## YCuHfS4 [Imma]
DFT-r2SCAN results
vibrational entropy at 50 K: 23.8 J/(mol K)
vibrational entropy at 100 K: 71.4 J/(mol K)
vibrational entropy at 200 K: 156.1 J/(mol K)
vibrational entropy at 298 K: 217.7 J/(mol K)
vibrational entropy at 600 K: 333.9 J/(mol K)
vibrational entropy at 1000 K: 422.1 J/(mol K)

## Mn6GaSn2Si3 [Cmmm]
PBEsol+DMFT results
Sommerfeld coefficient γ: 116.82 mJ/(mol K²)

## PdAgO2 [Pmmm]
PBEsol+DMFT results
Sommerfeld coefficient γ: 4.544 mJ/(mol K²)

## HfCoAs(001) surface [Pnma], 10.7 Å slab
PBEsol+DMFT results
Sommerfeld coefficient γ: 4.311 mJ/(mol K²)